Formula; Space group; Method; Result
tetragonal dizirconium carbide; P4_2/mnm, tetragonal; r2SCAN meta-GGA; "conventional cell volume 103.1 Å³; number of atoms in the cell 6"
monoclinic Mg2Hg2Se3S; Pm, monoclinic; DFT (PBEsol); "conventional cell volume 212.7 Å³; number of atoms in the cell 8"
cubic TaSTe; F-43m, cubic; DFT (PBEsol); "conventional cell volume (48 atoms) 1138 Å³; volume per atom 23.71 Å³"
monoclinic YScAlInN4; Cm, monoclinic; DFT (PBE); conventional cell volume (Z = 2) 196.8 Å³
AuInS2; R-3m; r2SCAN meta-GGA; "conventional cell volume (hexagonal axes) 286.0 Å³; number of atoms in the cell 12"
hcp lutecium; -; rev-vdW-DF2; conventional cell volume (2 atoms) 55.28 Å³
tetragonal RbLiS; P4/nmm, tetragonal; r²SCAN+rVV10; "conventional cell volume 138.2 Å³; number of formula units Z 2; volume per atom 23.04 Å³"
In2Sb4O8BrCl; I4/mmm; SevenNet-l3i5 (machine-learned potential); "conventional cell volume 515.7 Å³; number of formula units Z 2"
rhombohedral MoCu; R-3m, rhombohedral; DFT (PBE); conventional cell volume (hexagonal axes, Z = 3) 85.66 Å³
TaNb2Se5; C2221; r²SCAN+rVV10; "conventional cell volume 1357 Å³; number of formula units Z 8; volume per atom 21.20 Å³"
orthorhombic Ca2ZnAs2; Cmc2_1, orthorhombic; r2SCAN meta-GGA; conventional cell volume (20 atoms) 474.4 Å³
hexagonal ordered W0.5Mo0.5S2; P-6m2, hexagonal; SevenNet-l3i5+D3(BJ) (machine-learned potential); "conventional cell volume (6 atoms) 104.8 Å³; volume per atom 17.47 Å³"